{"compound": "Li5BrCl4", "space_group": "C2/m", "method": "r²SCAN", "r2SCAN gap without the coupling [eV]": 6.41}
{"compound": "Ba2O11ScV3", "space_group": "No. 14", "method": "r²SCAN", "r2SCAN gap without the coupling [eV]": 3.58}
{"compound": "Cl8NbOP", "space_group": "No. 62", "method": "r²SCAN", "r2SCAN gap without the coupling [eV]": 2.75}
{"compound": "AgO8Ta3", "space_group": "No. 14", "method": "r²SCAN", "r2SCAN gap without the coupling [eV]": 2.62}